trigonal lithium chromium sulfide (LiCrS₂) (P3̄m1)
functional: r2SCAN
conventional cell volume (4 atoms): 63.00 Å³
volume per atom: 15.75 Å³

rhombohedral barium nickel germanide (BaNiGe₂) (R3̄m)
functional: r2SCAN+rVV10
cell volume V (hexagonal axes, 12 atoms): 260.6 Å³

AuCu3-type YPt₃
functional: HSEsol
volume of the conventional unit cell (Z = 1): 66.36 Å³

tetragonal Hf-W-Zn compound Hf₄WZn₃ (P4/mmm)
functional: r2SCAN
unit cell volume: 144.0 Å³
number of formula units Z: 1

NbWMn2 (Fm-3m)
functional: revTPSS
unit-cell volume: 215.6 Å³
number of atoms in the cell: 16

monoclinic Bi₂Ge₂O₇ (P2₁/c)
functional: r2SCAN
volume of the conventional unit cell (Z = 4): 668.4 Å³

trigonal La-Ag-In compound La₂AgIn₃ (P3m1)
functional: HISS+SOC
cell volume (Z = 1): 166.5 Å³
volume per atom: 27.75 Å³

tetragonal lead titanium oxide (Pb₂TiO₄) (P4₂/mbc)
functional: r2SCAN
conventional cell volume (28 atoms): 454.7 Å³